r²SCAN + SOC gives electrons in HfCu2P2 (space group P-3m1) (remark: The undoped crystal's own electrons and holes change the coefficient by 10 μV/K or more up to 10²¹ per cm³ at 300 K, up to 10²¹ at 600 K and up to 10²¹ at 900 K, and the second set's often at heavier doping and lower temperature too. Those values hang on the overlap, and on giving electrons and holes the same relaxation time. r2SCAN can close a real gap) a Seebeck coefficient S at T = 600 K and doping concentration 1e+18 cm⁻³ of -4 μV/K, a Seebeck coefficient S at T = 600 K and doping concentration 1e+19 cm⁻³ of -4 μV/K, a Seebeck coefficient S at T = 600 K and doping concentration 1e+20 cm⁻³ of -5 μV/K and a Seebeck coefficient S at T = 600 K and doping concentration 1e+21 cm⁻³ of -10 μV/K.
HSE06 gives positive charge carriers (holes) in DyAsO<sub>4</sub> (space group I4<sub>1</sub>/amd, tetragonal) a Seebeck coefficient S at T = 600 K and doping concentration 1e+18 cm⁻³ of 841 μV/K, a Seebeck coefficient S at T = 600 K and doping concentration 1e+19 cm⁻³ of 642 μV/K, a Seebeck coefficient S at T = 600 K and doping concentration 1e+20 cm⁻³ of 444 μV/K and a Seebeck coefficient S at T = 600 K and doping concentration 1e+21 cm⁻³ of 249 μV/K.
HSE06 + SOC predicts that electrons in the conduction band of lead tin telluride (PbSnTe<sub>2</sub>) (space group R-3m, rhombohedral) has a Seebeck coefficient S at T = 600 K and doping concentration 1e+18 cm⁻³ of -29 μV/K, a Seebeck coefficient S at T = 600 K and doping concentration 1e+19 cm⁻³ of -161 μV/K and a Seebeck coefficient S at T = 600 K and doping concentration 1e+20 cm⁻³ of -107 μV/K.
r²SCAN + SOC gives electrons in the conduction band of silver copper indium selenide (AgCuIn<sub>2</sub>Se<sub>4</sub>) (space group I-42m, tetragonal) (remark: The undoped crystal's own electrons and holes change the coefficient by 10 μV/K or more up to 10¹⁸ per cm³ at 300 K, up to 10¹⁹ at 600 K and up to 10¹⁹ at 900 K, and the second set's often at heavier doping and lower temperature too. Those values hang on the gap, and on giving electrons and holes the same relaxation time. r2SCAN usually makes a gap too narrow. HSE06 gives these bands a gap of 0.59 eV) a Seebeck coefficient S at T = 600 K and doping concentration 1e+18 cm⁻³ of -68 μV/K and a Seebeck coefficient S at T = 600 K and doping concentration 1e+19 cm⁻³ of -88 μV/K.